BaZnIn3 in I4mm was studied in HSE06, where its min. optical phonon freq. at Γ (imag. as negative) equals 55.21 cm^-1.
Cu2IrZn in P4/mmm was studied in HSE06, where its min. optical phonon freq. at Γ (imag. as negative) equals 140.3 cm^-1.
CdHg5SSe5 in P3m1 was studied in PET-MAD-S 1.6 (machine-learned potential), where its min. optical phonon freq. at Γ (imag. as negative) equals 16.88 cm^-1.
Within PBEsol, LuCoH6 in R-3m (same cell size and shape as LaCoH6) is found to have a min. optical phonon freq. at Γ (imag. as negative) of -66.65 cm^-1, a one-third of the trace of the high-frequency dielectric tensor of 8.590, a n_avg (long-wavelength limit, mean over directions) of 2.931 and a birefringence (ne − no) of 0.185.
Within EAM (force field), B11 TiAg in P4/nmm is found to have a min. optical phonon freq. at Γ (imag. as negative) of 84.42 cm^-1.
CaZn4 in I4/mmm was studied in PET-MAD-S 1.6 (machine-learned potential) (remark: doubtful: it relaxed to a cell whose proportions differ from the given one's by over 8%), where its min. optical phonon freq. at Γ (imag. as negative) equals 69.79 cm^-1.
Zr4InGa in I422 was studied in PBEsol, where its min. optical phonon freq. at Γ (imag. as negative) equals 69.82 cm^-1, its phonon-limited basal-plane resistivity at 300 K equals 53.58 micro-ohm cm, its phonon resistivity ρph parallel to c at T = 300 K equals 30.13 micro-ohm cm, its λe-ph equals 0.512 and its conduction-electron mean free path at 300 K equals 3.458 nm.
magnesium sesquicarbide (Mg2C3) in C2/m (biaxially strained by -1.5% in the (100) plane) was studied in r2SCAN, where its min. optical phonon freq. at Γ (imag. as negative) equals 244.7 cm^-1.
CrPdNi4 in F-43m (same cell size and shape as WPdNi4) was studied in PBEsol, where its min. optical phonon freq. at Γ (imag. as negative) equals 73.67 cm^-1.
Within HSE06, SrLaAuS3 in Cmcm is found to have a min. optical phonon freq. at Γ (imag. as negative) of 24.55 cm^-1.
Within PBEsol, InAl4P4Sb in R3m is found to have a min. optical phonon freq. at Γ (imag. as negative) of 42.37 cm^-1.
Within PBEsol, CsKAgSb in P2_1/m (biaxially strained by -3.6% in the (001) plane) is found to have a min. optical phonon freq. at Γ (imag. as negative) of 40.79 cm^-1.
Within r2SCAN, NbCo3Si4 in R3 is found to have a min. optical phonon freq. at Γ (imag. as negative) of 109.9 cm^-1.
CdAt2 in R-3m (under 1 GPa) was studied in rVV10, where its min. optical phonon freq. at Γ (imag. as negative) equals 38.39 cm^-1.
Within HSE06, L10 VIr (biaxially strained by -0.5% in the (100) plane) is found to have a min. optical phonon freq. at Γ (imag. as negative) of 178.5 cm^-1.
Within r2SCAN, tetragonal yttrium dicarbide (uniaxially strained by +2% along [110]) is found to have a min. optical phonon freq. at Γ (imag. as negative) of 291.8 cm^-1.